Computed values

formula; symmetry; method; result
SrPd2As2; I4/mmm; DFT-r2SCAN; "nearest-neighbour Pd–As distance 2.51 Å; nearest-neighbour Sr–As distance 3.31 Å"
Ca3PtZn3; C2/m; DFT-r2SCAN; "first-neighbor distance r(Zn–Zn) 2.54 Å; nearest-neighbour Pt–Zn distance 2.55 Å; nearest-neighbour Ca–Zn distance 3.03 Å; nearest-neighbour Ca–Pt distance 3.06 Å"